TaTi₃Ge₂ [P3̄m1] by HSE06 -> unit cell volume 94.17 Å³, number of atoms in the cell 6
CuAgCaSi₂ [F222] by mBEEF -> unit cell volume 351.8 Å³, number of atoms in the cell 20, volume per atom 17.59 Å³
SnLa₂Se [I4₁/amd] by HSE06 -> unit cell volume 512.8 Å³, number of formula units Z 4
Hf₈C₅ [R3̄m] by SevenNet-0 (machine-learned potential) -> unit cell volume (hexagonal axes, Z = 3) 595.2 Å³